First-principles data

CGeSbSc4 (space group #63) / r²SCAN / 3d orbital population per Sc atom (occupied states): 1.8 / DOS-weighted average of E − E_F over occupied Sc 3d states: -2.67 eV / 4s orbital population per Ge atom (occupied states): 1.5 / DOS-weighted average of E − E_F over occupied Ge 4s states: -8.65 eV / 4p orbital population per Ge atom (occupied states): 3.5 / DOS-weighted average of E − E_F over occupied Ge 4p states: -2.32 eV